Computed values

triclinic cesium tetradecahydrononaborate in P-1, #2, (010) face, outermost layer H, subsurface BH2, from the bulk band edges | hybrid DFT (HSE06) | CBM depth below vacuum: 1.52 eV
InGaSeTe in P63mc, sheet, 3 layers | MS1 (remark: doubtful) | CBM depth below vacuum: 4.77 eV
monoclinic Ni2Te3O8 in C2/c, #15, (001) face, outermost layer O, subsurface Te, from the bulk band edges | r2SCAN+U | CBM depth below vacuum: 2.36 eV
MgCuP in Pnma, (210) surface, ending in P over Mg, from the bulk band edges | DFT (r2SCAN) | CBM depth below vacuum: 3.81 eV
hexagonal CaZnPH in P63mc, #186, (11-20) face, 6.0 Å film | DFT (r2SCAN) | CBM depth below vacuum: 3.00 eV
triclinic Pr6RuBr10 in P-1, #2, (001) face, outermost layer Br, subsurface Br, Br and Pr, from the bulk band edges | r2SCAN+rVV10 (remark: 4f levels left out) | CBM depth below vacuum: 3.69 eV
half-Heusler yttrium palladium bismuthide, (111) face, outermost layer Y, subsurface Pd, from the bulk band edges | DFT (r2SCAN) | CBM depth below vacuum: 2.81 eV
orthorhombic antiperovskite Ca3SiO in Pnma, #62, (100) face, outermost layer Ca, subsurface CaSiO, from the bulk band edges | hybrid DFT (HSE06) (remark: The ionisation energy lies outside the usual range, so it may be wrong) | CBM depth below vacuum: 1.18 eV
tetragonal CsBrF in I4/mmm, #139, (001) face, outermost layer F, subsurface Cs, from the bulk band edges | hybrid DFT (HSE06) | CBM depth below vacuum: 2.30 eV
rhombohedral MgIrF6 in R-3, #148, (01-12) face, outermost layer half a layer of F, subsurface 2 F and MgIr, from the bulk band edges | hybrid DFT (HSE06) | CBM depth below vacuum: 7.27 eV
cubic Fe2TiSi in Fm-3m, #225, (111) face, outermost layer Ti, subsurface Fe, from the bulk band edges | DFT (r2SCAN) | CBM depth below vacuum: 2.50 eV
monoclinic In3GaN4 in Cm, #8, (11-1) face, outermost layer In2N2, subsurface InGaN2, from the bulk band edges | hybrid DFT (HSE06) | CBM depth below vacuum: 4.23 eV
hexagonal erbium hydroxide in P63/m, #176, (10-10) face, outermost layer O, subsurface 2 H, from the bulk band edges | hybrid DFT (HSE06) (remark: 4f levels left out) | CBM depth below vacuum: 1.07 eV
orthorhombic lithium cuprate in Immm, #71, (101) face, outermost layer half a layer of Cu, subsurface Li, from the bulk band edges | DFT (r2SCAN) | CBM depth below vacuum: 3.47 eV
monoclinic Cd2Ge2As3P in C2, #5, (11-1) face, outermost layer As, subsurface CdGe, from the bulk band edges | hybrid DFT (HSE06) | CBM depth below vacuum: 4.43 eV
Ga6PAs5 in C2, (100) surface, 11.9 Å film | r2SCAN+SOC | CBM depth below vacuum: 3.98 eV